AgMn4Se8 (F-43m) | r2SCAN | mean free path above which phonons carry half of the heat at room temperature (Boltzmann transport, r²SCAN): 57.6 nm | four-phonon contribution to the total scattering rate of heat-carrying phonons at room temperature (BTE, r2SCAN): 7.5 %